Mg2Zn4S3Te3 (P3m1, no. 156) | PBEsol0 | calculated direct gap Eg,dir 1.947 eV
LuNbO4 (lutetium niobate) (C2/m, no. 12) | DD-RSH-CAM | calculated direct gap Eg,dir 6.918 eV
CsKLi4AsP (Pmm2, no. 25) | DD-RSH-CAM | calculated direct gap Eg,dir 1.767 eV
Ag2PtF6 (R-3, no. 148) | r2SCAN+SOC | calculated direct gap Eg,dir 2.699 eV
TiPt2S6 (P-31m, no. 162) | rev-vdW-DF2 | calculated direct gap Eg,dir 0.699 eV
AsSeCl (C2/m, no. 12), under an applied pressure of 3 GPa | DD-PBE0 | calculated direct gap Eg,dir 1.817 eV
CsKH2Cl4 (I422) | HSE06 | calculated direct gap Eg,dir 6.553 eV
Li2Ti7Nb6O30 (P3, no. 143) | DD-PBE0 | calculated direct gap Eg,dir 4.047 eV
SrMg2AsBi (P3m1, no. 156), lattice parameters set to CaMg2AsBi values | TASK | calculated direct gap Eg,dir 2.468 eV
Cd3Zn2Se2Te3 (R3m, no. 160), +6.75% [1-100]/[0001] shear strain | r2SCAN | calculated direct gap Eg,dir 0.771 eV
AlBN2 (Pm), -1% uniaxial strain along [100] | rMGGAC | calculated direct gap Eg,dir 3.961 eV
AlB2N2P (I-4m2), at 10 GPa | vdW-DF3-opt1 | calculated direct gap Eg,dir 1.191 eV